First-principles data

## tetragonal CuGaO2 [I-42d, No. 122]
r²SCAN results
unit-cell volume (Z = 4): 187.6 Å³

## tetragonal Cs2CdF4 [I4/mmm, No. 139]
GGA-PBEsol results
unit-cell volume: 291.3 Å³
number of formula units Z: 2
volume per atom: 20.80 Å³

## orthorhombic CaNi2Ga [Pmma, No. 51]
r²SCAN results
volume of the conventional unit cell: 132.1 Å³
number of atoms in the cell: 8

## hexagonal CdZnSSe [P-6m2, No. 187]
rev-vdW-DF2 results
volume of the conventional unit cell: 161.9 Å³
number of formula units Z: 2